Ca3RhCu3 in C2/m
functional: r2SCAN meta-GGA
ρλ figure of merit along the worst transport axis: 32.1 ×10⁻¹⁶ Ω m²

Pb2Zr3S8 in C2/m
functional: r2SCAN + SOC
spin splitting of the valence band: 0.00 meV
α (VB spin splitting): 0.00 eV Å
SOC-induced conduction-band spin splitting: 0.00 meV
conduction-band spin-splitting constant α: 0.00 eV Å

monoclinic silicon arsenide
functional: HSE06 + SOC
conductivity-to-relaxation-time ratio (undoped, most conductive direction, 900 K): 0.0015 ×10¹⁸ per Ω m s
undoped electrical conductivity over relaxation time along the second principal axis at 900 K: 0.0013 ×10¹⁸ per Ω m s
undoped σ/τ along the least conducting axis at 900 K: 0.00067 ×10¹⁸ per Ω m s

SrTe2 in C2/c
functional: r2SCAN meta-GGA
wavenumber of the lowest-lying optical phonon at the Brillouin zone centre (negative if imaginary): 37.92 1/cm
mean κ_lat (T = 300 K): 0.961 W/m·K
directionally averaged lattice thermal conductivity at room temperature without isotope scattering: 0.964 W/m·K

amorphous B-Ca-Si-O-N (cation ratio B:Ca:Si = 62:21:17, N/(N+O) = 0.32)
functional: r2SCAN with HSE06's shift
remark: a learned potential made the glass
computed optical gap E_opt from Tauc extrapolation: 5.215 eV
refractive index n at λ = 633 nm: 1.691

BiAuO2 in P21/m
functional: r2SCAN meta-GGA
hole effective mass along b: 0.61 mₑ
mh at 8° to the (100) plane normal: 1.0 mₑ
hole eff. mass (8° from c): 4.2 mₑ

LaAl4 in I4/mmm
functional: r2SCAN meta-GGA
superconducting energy gap: 0.21 meV
relative spread of the superconducting gap: 32 %
London penetration length: 48 nm
coherence length in the superconducting state: 420 nm
γ (with electron-phonon mass enhancement): 9.2 mJ/(K² mol of formula units)
sum of the spin-up and spin-down DOS at the Fermi energy: 0.51 per eV per atom

Sr7Sn3O2 in Cmmm
functional: r2SCAN meta-GGA
E_form: -1.45 eV atom⁻¹